First-principles data

At the DFT (r2SCAN) level, the (100) surface of Sr3CaFe4O12 [Amm2] (ending in Sr2O2 over Fe2O3 and, on the other side, ending in Fe2O3 over O) shows a γ_avg of 1.17 J m-2 and an average tensile surface stress (τ_11 + τ_22)/2 of 2.6 N/m. According to DFT (r2SCAN), the (111) face of cubic spinel germanium nitride (outermost layer a half layer of Ge, subsurface 4 N) has a γ_avg of 2.41 J m-2, an offset of occupied surface levels above the VB edge of 0.73 eV, an unoccupied surface-state depth (E_c − E_ss) of 1.53 eV and an average tensile surface stress (τ_11 + τ_22)/2 of -0.9 N/m.